formula & symmetry & case & functional & result \\
\hline
Gd$_2$CoGa$_4$Ge$_2$ & I4/mmm, no. 139 & - & r2SCAN meta-GGA & compression modulus 91 GPa \\
ZrMoO$_4$ & C2/m, no. 12 & - & r2SCAN+U & electric field gradient (EFG) V$_{zz}$ at zirconium nuclei 6.56 ×10²¹ V/m²; asymmetry parameter η of the Zr EFG tensor 0.68; magnitude of C$_Q$(Zr) 27.9 MHz; highest Zr NQR frequency 7.79 MHz; electric field gradient (EFG) V$_{zz}$ at molybdenum nuclei -9.31 ×10²¹ V/m²; asymmetry parameter η of the Mo EFG tensor 0.27 \\
Ti$_2$ZnAl$_3$ & - & thin (100)-oriented layer, about 8 Å thick (on the ordered crystal's own axes), with Ga for the outermost Al & r2SCAN meta-GGA & E$_{vac}$ − E$_F$ 4.22 eV \\
TiCoNiIr(100) & Pmmm, no. 47 & outermost layer TiNi, subsurface CoIr and, on the other side, outermost layer CoIr, subsurface TiNi & r2SCAN meta-GGA & average surface energy 2.86 J m⁻²; average isotropic surface stress (positive = tensile) 1.8 N/m \\